Simulation summary

## Lu2Pt2Al (Immm)
DFT (r2SCAN) results
volume of the unit cell (10 atoms): 197.5 Å³
volume per atom: 19.75 Å³

## HfTi2In (P4/mmm)
DFT (r2SCAN) results
cell volume (4 atoms): 77.60 Å³

## wurtzite CdSe
DFT-PBE results
cell volume V (4 atoms): 119.0 Å³

## Co2Ni2Pt5 (I4/mmm)
DFT (r2SCAN) results
unit-cell volume: 242.5 Å³
number of atoms in the cell: 18
volume per atom: 13.47 Å³

## HfSi$_5$N$_8$ (R$\bar{3}$m)
GFN1-xTB (tight binding) results
cell volume V (hexagonal axes): 395.4 Å³
number of atoms in the cell: 42
volume per atom: 9.414 Å³

## monoclinic CaNa2O4Sn (C2/m, monoclinic)
PET-OMAD-S (machine-learned potential) results
unit cell volume: 204.0 Å³
number of formula units Z: 2
volume per atom: 12.75 Å³

## V$_5$Te$_4$ (I4/m)
DFT-PBEsol results
unit cell volume (18 atoms): 353.6 Å³

## Ir2Rh3Pt2 (P-1)
HISS results
volume of the unit cell (Z = 1): 97.55 Å³